Within optB86b-vdW, hexagonal MnPtGa [P63/mmc] is found to have a unit cell volume of 88.44 Å³ and a number of atoms in the cell of 6.
Within r2SCAN meta-GGA, Pb₃GeS₄ [Pm, monoclinic] is found to have a unit cell volume (8 atoms) of 205.1 Å³.
table salt (NaCl) was studied in PET-OMAD-S (machine-learned potential), where its unit cell volume (8 atoms) equals 176.6 Å³ and its volume per atom equals 22.08 Å³.
Within r2SCAN meta-GGA, Zr₅CuHg₄ [P4/n, tetragonal] is found to have a unit cell volume of 423.0 Å³ and a number of atoms in the cell of 20.
Within r2SCAN meta-GGA, Cr₂TiSe₄ [Cm, monoclinic] is found to have a unit cell volume of 284.3 Å³ and a number of atoms in the cell of 14.
Within HSE06 hybrid DFT, MgAlIn₂ [F222, orthorhombic] is found to have a unit cell volume (16 atoms) of 357.3 Å³.
Within PBE0, BaEu2ZnO5 [Pnma] is found to have a unit cell volume (36 atoms) of 518.8 Å³.
MgCd₂SeTe₂ [Cm, monoclinic] was studied in PET-OMAD-S (machine-learned potential), where its unit cell volume (12 atoms) equals 380.1 Å³.
Pd₂Au₃Sn₂ [C2/m, monoclinic] was studied in r2SCAN meta-GGA, where its unit cell volume (Z = 2) equals 256.6 Å³.
BiSbSe₂Te [P2/m, monoclinic] was studied in PBE+D3(BJ), where its unit cell volume (Z = 2) equals 289.8 Å³.
perovskite barium tin oxide was studied in HISS, where its unit cell volume equals 68.78 Å³ and its number of atoms in the cell equals 5.
InBN2 [P3m1] was studied in PET-OMAD-S (machine-learned potential), where its unit cell volume (Z = 1) equals 41.86 Å³.